Hf3RhZn2 (P4/mmm) by r²SCAN → elastic constant C11 186 GPa, elastic constant C12 131 GPa, elastic constant C13 120 GPa, elastic constant C33 176 GPa, elastic constant C44 60.3 GPa, elastic constant C66 78.0 GPa
CaLaBiTe (R3m) by r2SCAN+rVV10 → elastic constant C11 80.5 GPa, elastic constant C12 23.9 GPa, elastic constant C13 30.7 GPa, elastic constant C33 65.6 GPa, elastic constant C44 33.9 GPa, elastic constant C14 11.0 GPa